Calculated properties

Within SevenNet-0 (machine-learned potential), VPd2Au in R-3m is found to have a unit cell volume (hexagonal axes) of 186.5 Å³ and a number of atoms in the cell of 12.

Within DFT-PBEsol, SbAuF6 in R-3 is found to have a cell volume (hexagonal axes, Z = 3) of 396.2 Å³ and a volume per atom of 16.51 Å³.